{"formula": "tetragonal PtCu5", "sg": "P4/mmm", "xc": "r2SCAN", "unit cell volume [Å³]": 73.01, "number of formula units Z": 1, "volume per atom [Å³]": 12.17}
{"formula": "orthorhombic Li3PSe4 (lithium tetraselenophosphate)", "sg": "Pmn2_1", "xc": "PBEsol", "unit cell volume (16 atoms) [Å³]": 361.6}
{"formula": "cubic NbFeRhZn", "sg": "F-43m", "xc": "r2SCAN", "volume of the unit cell (16 atoms) [Å³]": 225.1}
{"formula": "pyrite-type germania", "xc": "MACE-MPA-0 (machine-learned potential)", "volume of the conventional unit cell (12 atoms) [Å³]": 108.5}
{"formula": "Sr(OH)2·H2O", "sg": "Pmc21", "xc": "r2SCAN+rVV10", "unit-cell volume [Å³]": 146.7, "number of atoms in the cell": 16}
{"formula": "rhombohedral SrSiF6 (strontium hexafluorosilicate)", "sg": "R-3", "xc": "PBEsol", "volume of the unit cell (hexagonal axes) [Å³]": 351.5, "number of formula units Z": 3, "volume per atom [Å³]": 14.65}
{"formula": "tetragonal LiCa2SbO", "sg": "P4/mmm", "xc": "r2SCAN+D3(BJ)", "unit-cell volume [Å³]": 97.47, "number of atoms in the cell": 5}
{"formula": "HgWI6", "sg": "P-1", "xc": "HSE06+D3", "volume of the conventional unit cell (Z = 6) [Å³]": 1789}
{"formula": "monoclinic Ag2HgTiO4", "sg": "P2/c", "xc": "HSE06", "cell volume (16 atoms) [Å³]": 237.0}
{"formula": "vacancy-ordered double perovskite rubidium hexachlorozirconate", "xc": "MS1", "volume of the conventional unit cell [Å³]": 1122, "number of atoms in the cell": 36, "volume per atom [Å³]": 31.16}
{"formula": "ZrSeTe", "sg": "P1", "xc": "rev-vdW-DF2", "unit-cell volume [Å³]": 332.8, "number of formula units Z": 4, "volume per atom [Å³]": 27.73}
{"formula": "orthorhombic In2SeBr3Cl", "sg": "Fmm2", "xc": "PBEsol", "volume of the unit cell [Å³]": 892.7, "number of atoms in the cell": 28}